Calculated properties

## BaSrScFeO₆ (space group #216)
TM results
remark: another spin order may be lower
total spin moment per formula unit: 3.0 μB

## KCuBi2O6 (space group R32)
r2SCAN results
magnetic moment: 0.30 μB per formula unit

## VSnO₄ (space group #65)
PBEsol results
net moment per formula unit: 1.00 μB

## RbAgUSe₃ (space group #63)
r2SCAN+rVV10 results
magnetic moment per formula unit: 0.00 μB